Calculated properties

Crystal	Case	Functional	Energy of mixing from SnPtS4 and SnPtSe4 as such sheets [meV/atom]
ordered SnPtSe2.5S1.5	2D sheet	PET-MAD-S 1.6 (machine-learned potential)	13.21